Simulation summary

r²SCAN predicts that tetragonal Ba$_{2}$RhPt$_{4}$Sb$_{3}$ [P$\bar{4}$m2] has a saturation magnetisation μ_0M_s of 0.067 T and an electron spin polarisation at ε$_{F}$ of -6 %. r²SCAN gives orthorhombic LaIrAl$_{4}$ [Pmma] an interband contribution to ε$_{2}$ at 3 eV of 17 and an interband contribution to ε$_{2}$ at 5 eV of 10. HSE06 gives ordered CuAlSe0.5S0.5Te [C2, No. 5] a volume per atom of 23.8 A^3/atom. PBEsol gives hexagonal CaMgSi [P6$_{3}$mc] a heat of formation of -0.40 eV atom⁻¹. r²SCAN gives Zr6IrGe2 [P-62m] an intraband plasma frequency of 3.11 eV, an rms electron group velocity at E$_{F}$ of 2.57 ×10⁵ m/s, a bulk resistivity × electron mean free path of 14.0 ×10⁻¹⁶ Ω m², a minimum plasma energy ħω_p of 2.34 eV, a maximum plasma frequency of 4.24 eV and a figure of merit ρλ along the optimal transport axis of 8.01 ×10⁻¹⁶ Ω m². r²SCAN shifted to the HSE06 gap gives triclinic SrAuF$_{6}$ [P$\bar{1}$] a n (λ = 589 nm, E at 41° to b) of 1.80, a refractive index for 589 nm light polarised at an angle of 10° to the a-axis of 1.83 and a n (λ = 589 nm, E at 49° to b) of 2.38. r²SCAN+rVV10 gives ScAs(100) on a CoSi$_{2}$(111) substrate an interface separation energy of 1.44 J/m2, a closest atomic contact across the interface of 2.41 angstrom and a CPD of -0.893 eV. r²SCAN gives orthorhombic CaPt$_{2}$Ge [Cmcm] an intraband plasma frequency of 4.56 eV, an rms electron group velocity at E$_{F}$ of 5.93 ×10⁵ m/s, a bulk resistivity × electron mean free path of 15.3 ×10⁻¹⁶ Ω m², a minimum plasma energy ħω_p of 2.70 eV, a maximum plasma frequency of 5.78 eV and a figure of merit ρλ along the optimal transport axis of 9.52 ×10⁻¹⁶ Ω m². HSE06 predicts that triclinic Ba$_{2}$PbO$_{3}$ [P$\bar{1}$] has a calculated band gap of 3.64 eV. r²SCAN predicts that MgCd3S2Se2 [Fmm2] has a heat of formation of -0.96 eV atom⁻¹. r²SCAN gives rhombohedral La$_{3}$Ni$_{8}$In [R3m] a bare conduction-electron plasma energy E$_{p}$ of 2.23 eV, a minimum unscreened ħω_p over polarizations of 1.65 eV, a lowest volume plasmon energy E$_{p}$ of 12.78 eV, a solar energy absorption of an opaque layer of 41 %, a visible light transmission (VLT) through a 10 nm film of 20 % and a bandwidth of hyperbolic dispersion of 0.00 eV. r²SCAN shifted to the HSE06 gap predicts that trigonal KNpF$_{6}$ [P$\bar{3}$1c] has a direct optical absorption onset E$_{onset}$ at 1 μm⁻¹ of 6.53 eV, a calculated E$_{onset}$ − E$_{g}$ of 2.96 eV, a direct optical absorption onset E$_{onset}$ at 10 μm⁻¹ of 6.67 eV, an α$_{dir}$(589 nm) of 0.00 per μm and an ideal solar cell efficiency η (thickness L = 0.5 μm, direct absorption) of 0.0 %. r²SCAN-L predicts that MgTi$_{2}$O$_{4}$ spinel [Fd$\bar{3}$m] (uniaxial ε_[001] = +2%, ε$_{⊥}$ = 0) has a density of states N(E) averaged over approximately E$_{F}$ ± 0.4 eV of 0.644 states/eV per atom, a ΔE vs. the undeformed cell of 2.957 meV atom⁻¹ and a stress along the uniaxial loading direction (positive for tension) of 5.007 GPa. r²SCAN predicts that CaAu2Sn [P63/mmc] has a bandwidth of hyperbolic dispersion of 0.00 eV and an average interband ε₂ between 800 and 2500 nm of 47. LDA predicts that triclinic BaSr$_{2}$Ga$_{3}$ [P$\bar{1}$] (remark: doubtful: it includes the strain energy of another functional's geometry) has a BaGa–SrGa mixing energy (R$\bar{3}$m endmembers as reference) of 0.628 meV atom⁻¹. r²SCAN predicts that hexagonal Sr$_{2}$PdIn$_{3}$ [P6$_{3}$/mmc] has a strontium electric field gradient (V$_{zz}$) of 2.64 ×10²¹ V/m², a quadrupole asymmetry parameter for strontium of 0.00, a Sr NQCC (absolute value) of 19.5 MHz, a highest nuclear quadrupole resonance frequency of strontium of 3.24 MHz, a palladium electric field gradient (V$_{zz}$) of -0.60 ×10²¹ V/m² and a quadrupole asymmetry parameter for palladium of 0.00.